Computed values

Within DFT-r2SCAN, AuAlGeSe4 (space group I-4) (on the lattice of AuAlSiSe4) is found to have a K0 of 47 GPa.

intermetallic La5Cu4AuAl15 (space group I4mm) was studied in DFT-r2SCAN, where its K0 equals 87 GPa.

Cs4Co3F10 (space group P-1) was studied in r2SCAN+U, where its K0 equals 38 GPa.

Hg3ZnS4 (mercury zinc sulfide) (space group P-43m) was studied in r2SCAN+rVV10, where its K0 equals 66 GPa.

Ca3AlSb3 (space group Pnma) was studied in r2SCAN+rVV10, where its K0 equals 43 GPa. When it is measured, the bulk modulus is 39.1 GPa (speed of sound).

Within PET-OMat-S (machine-learned potential), K2Y2SeS3 (space group Cm) is found to have a K0 of 40 GPa.

Within DFT-r2SCAN, ScNi5As (scandium nickel arsenide) (space group P4/mmm) is found to have a K0 of 166 GPa.

Within r2SCAN+rVV10, C2HAg2ClN2S2 (space group P2_1/c) is found to have a K0 of 27 GPa.

Within revTPSS, CsH2PO4 (space group P21/m) is found to have a K0 of 19 GPa.

Within DFT-r2SCAN, Co2Pd4P (cobalt palladium phosphide) (space group P4/mmm) is found to have a K0 of 177 GPa.

InSnTe2 (space group P4/mmm) was studied in DFT-r2SCAN, where its K0 equals 44 GPa.

LaYMn2Ru2P4 (space group C222) was studied in HISS, where its K0 equals 138 GPa.

Within r2SCAN+rVV10, ScSbTe (space group P4/nmm) is found to have a K0 of 71 GPa.

Within DFT-r2SCAN, TiSnSb (titanium tin antimonide) (space group Fddd) is found to have a K0 of 91 GPa.

ScPt2Ga (space group P4/mmm) was studied in DFT-r2SCAN, where its K0 equals 166 GPa.

Within PET-OMat-S (machine-learned potential), Zr2CoPtSi2 (zirconium cobalt platinum silicide) (space group C2/m) is found to have a K0 of 173 GPa.

Within DFT-r2SCAN, intermetallic TaNb6W (space group P4/mmm) is found to have a K0 of 192 GPa.

Within DFT-PBEsol, intermetallic NbIr5Al4 (space group P4/mmm) is found to have a K0 of 256 GPa.

Within DFT-PBEsol, Ni3Zn3Si (nickel zinc silicide) (space group R-3m) is found to have a K0 of 157 GPa.

Within DFT-r2SCAN, ScMg7N2 (scandium magnesium nitride) (space group P-3m1) is found to have a K0 of 60 GPa.

Within DFT-r2SCAN, tetragonal scheelite BiVO4 (space group I4_1/a) is found to have a K0 of 139 GPa. In the lab, BiVO4 (C2/c) shows a bulk modulus of 150 GPa.

intermetallic Y6Co2Hg (space group Immm) was studied in DFT-r2SCAN, where its K0 equals 55 GPa.

YZn2AlSi (yttrium zinc aluminum silicide) (space group Imm2) was studied in PET-OMat-S (machine-learned potential), where its K0 equals 83 GPa.

Within DFT-PBEsol, BaCoPd4 (space group P-6m2) is found to have a K0 of 116 GPa.